First-principles data

Compound & Space group & System & Theory & Remark & Result \\
\hline
VPdGe & Pnma, #62 & double counting: fixed, bands: pbesol, kelvin: 600 & PBEsol+DMFT at 600 K with a fixed double counting & - & magnetic-ion character at the poorer band edge in DMFT, set to 0 if gapless or if a wide band determines the gap 0.00 % \\
LaAs$_{2}$ & P2$_{1}$/c, #14 & positive charge carriers (holes) & r2SCAN with spin–orbit coupling & The undoped crystal's own electrons and holes change the coefficient by 10 μV/K or more up to 10¹⁸ per cm³ at 300 K, up to 10¹⁹ at 600 K and up to 10²⁰ at 900 K, and the second set's often at heavier doping and lower temperature too. Those values, of which some even have their sign reversed, hang on the gap, and on giving electrons and holes the same relaxation time. r2SCAN usually makes a gap too narrow. HSE06 gives these bands a gap of 0.37 eV & highest power factor normalised by the relaxation time at 300 K with a Seebeck coefficient of magnitude no less than 100 microvolts per K 6.9 ×10¹⁰ W/(m K² s) \\
MgZn$_{3}$Se$_{4}$ & I$\bar{4}$2m, #121 & Zn$_{\mathrm{i}}$ & r2SCAN with HSE06 band edges & further charges may be stable & emission FWHM at 300 K for hole capture in charge state +1 0.41 eV \\
AuRhF$_{6}$ & C2/m, #12 & - & DFT-HSE06 & - & calculated bandgap 0.92 eV \\
LaMg4Ga2 & Cmmm & - & DFT-r2SCAN & - & DOS(E$_{F}$) 0.42 per eV per atom \\
Sr$_{2}$SbH & P4/nmm, #129 & at 600 K & r2SCAN+rVV10 & - & phonon frequency at which cumulative κ$_{lat}$ reaches 50% of the total 65 1/cm; phonon frequency at which cumulative κ$_{lat}$ reaches 90% of the total 127 1/cm \\
La$_{2}$Mn$_{2}$O$_{3}$Se$_{2}$ & I4/mmm, #139 & - & DFT-r2SCAN & - & mean phonon frequency ⟨ω⟩ for La atoms 132 1/cm; mean phonon frequency ⟨ω⟩ for Mn atoms 151 1/cm; mean phonon frequency ⟨ω⟩ for O atoms 358 1/cm; mean phonon frequency ⟨ω⟩ for Se atoms 124 1/cm \\
Lu4SbSe3 & I4/mmm & - & DFT-HSE06 & - & elastic constant C$_{33}$ 209.3 GPa; elastic constant C$_{44}$ 23.16 GPa; Hill-averaged Poisson ratio 0.285; polycrystalline longitudinal elastic wave velocity v$_{l}$ 3.860 km s⁻¹; polycrystalline shear wave velocity 2.115 km s⁻¹; θ$_{D}$ from the mean sound velocity 244.1 K \\
Sr$_{2}$Pb & Pnma, #62 & - & r2SCAN with spin–orbit coupling & The undoped crystal's own electrons and holes change the coefficient by 10 μV/K or more up to 10¹⁹ per cm³ at 600 K and up to 10²⁰ at 900 K, and the second set's often at heavier doping and lower temperature too. Those values, of which some even have their sign reversed, hang on the gap, and on giving electrons and holes the same relaxation time. r2SCAN usually makes a gap too narrow. HSE06 gives these bands a gap of 0.12 eV & undoped electrical conductivity over relaxation time along the a axis at 600 K 0.27 ×10¹⁸ per Ω m s; undoped electrical conductivity over relaxation time along the a axis at 900 K 1.2 ×10¹⁸ per Ω m s; σ$_{bb}$/τ at zero doping and T = 300 K 0.0045 ×10¹⁸ per Ω m s; σ$_{bb}$/τ at zero doping and T = 600 K 0.27 ×10¹⁸ per Ω m s; σ$_{bb}$/τ at zero doping and T = 900 K 1.5 ×10¹⁸ per Ω m s \\
Gd$_{8}$Ga$_{7}$AlO$_{24}$ & P$\bar{1}$, #2 & U: 5, valence: 3 & r2SCAN+U, with Gd³⁺ and U = 5 eV & - & r2SCAN+U band gap including 4f electrons 4.80 eV \\
BaMnP2Se8 & P-3 & - & r2SCAN+rVV10 & - & average QTAIM atomic volume of Ba 27.3 Å³; average QTAIM atomic volume of Mn 10.6 Å³; average QTAIM atomic volume of P 15.3 Å³; average QTAIM atomic volume of Se 28.2 Å³ \\
La$_{5}$Ru$_{3}$In$_{2}$ & I2$_{1}$3, #199 & - & DFT-r2SCAN & - & plasma energy 1.60 eV; √⟨v_F²⟩ 1.77 ×10⁵ m/s; ρ$_{0}$ × λ 37.7 ×10⁻¹⁶ Ω m² \\
Ag$_{2}$MoI$_{4}$O$_{14}$ & C2/c, #15 & - & HSEsol & - & calculated direct gap E$_{g}$^dir 3.49 eV \\
Ba2PdGa10 & I4/mmm & - & DFT-r2SCAN & - & bulk modulus B$_{0}$ 62 GPa \\
hexagonal NbN(10$\bar{1}$0)/cubic GaP(110) junction & - & - & r2SCAN+rVV10 & - & shortest film–substrate distance 1.76 Å; interface dipole potential step ΔV 1.39 eV \\
CaY$_{5}$ & Cm, #8 & - & DFT-r2SCAN & - & electron count per formula unit in the interstitial region 0.23 \\